Simulation summary

compound, symmetry, functional, remark, result
Nb1 Pt1 S3 Se1, "Pm, monoclinic", GFN1-xTB (tight binding), doubtful: it relaxed to a cell whose proportions differ from the given one's by over 8%, unit cell volume (Z = 1) 102.8 Å³
O4 Os1 Pt1, "Cmmm, orthorhombic", r²SCAN, -, unit cell volume 130.3 Å³; number of formula units Z 2; volume per atom 10.86 Å³